DFT results

| Compound | Functional | Conventional cell volume [Å³] | Number of atoms in the cell | Volume per atom [Å³] |
|---|---|---|---|---|
| tetragonal perovskite BaTiO3 | PET-OMAD-S (machine-learned potential) | 63.68 | 5 | 12.74 |